Computed values

With r2SCAN, we obtain for PdPtCuSn (#216) an energy above hull of 54 meV/atom, a cohesive energy of 4.60 eV/atom, a states at Fermi level of 0.37 per eV per atom, an unenhanced Sommerfeld coefficient of 3.52 mJ/(mol K²), a density of 12.95 g/cm³ and a formation energy with spin-orbit coupling of -0.345 eV/atom. With r2SCAN, we obtain for Cu2Au4Zn (#139) an energy above hull of 38 meV/atom, a cohesive energy of 3.35 eV/atom, a states at Fermi level of 0.23 per eV per atom, an unenhanced Sommerfeld coefficient of 3.85 mJ/(mol K²), a density of 14.25 g/cm³ and a formation energy with spin-orbit coupling of -0.078 eV/atom. With r2SCAN, we obtain for UIrSi (#62) an energy above hull of 8 meV/atom, a cohesive energy of 6.60 eV/atom, a states at Fermi level of 0.45 per eV per atom, an unenhanced Sommerfeld coefficient of 3.15 mJ/(mol K²), a density of 13.84 g/cm³ and a formation energy with spin-orbit coupling of -0.895 eV/atom. With PBEsol+DMFT, we obtain for Ni3Co (#194) (+1.2% (0001) biaxial strain) an electronic heat capacity coefficient γ of 94.40 mJ/(mol K²). With PBEsol+DMFT, we obtain for CaVB4 (#191) an electronic heat capacity coefficient γ of 6.450 mJ/(mol K²). Calculations on the PdGaO2 (11-20) surface (#166) (7.3 Å slab) with PBEsol+DMFT yield an electronic heat capacity coefficient γ of 1.844 mJ/(mol K²). With r2SCAN, we obtain for Y3PdAl5 (P-62m) an energy above hull of 0.0 meV/atom, a cohesive energy of 4.53 eV/atom, a states at Fermi level of 0.29 per eV per atom, an unenhanced Sommerfeld coefficient of 6.12 mJ/(mol K²) and a density of 4.55 g/cm³. Calculations on CaAuIn3 (I4mm) with r2SCAN yield an energy above hull of 28 meV/atom, a cohesive energy of 3.04 eV/atom, a states at Fermi level of 0.28 per eV per atom, an unenhanced Sommerfeld coefficient of 3.35 mJ/(mol K²), a density of 7.66 g/cm³ and a formation energy with spin-orbit coupling of -0.510 eV/atom.